Computed values

We ran PBEsol on vanadium monophosphide (space group No. 109) and found that its unit cell volume is 102.9 Å³, its number of atoms in the cell is 8 and its volume per atom is 12.86 Å³. We ran r²SCAN on Ba1 Mg2 O7 Si2 (space group No. 15) and found that its cell volume (Z = 8) is 1264 Å³. We ran PBEsol on NiMo (space group P4/mmm) and found that its unit-cell volume (Z = 1) is 25.47 Å³ and its volume per atom is 12.74 Å³. When 2-MnP4 (space group P-1) is calculated with r²SCAN+rVV10, the cell volume V (10 atoms) is 144.1 Å³.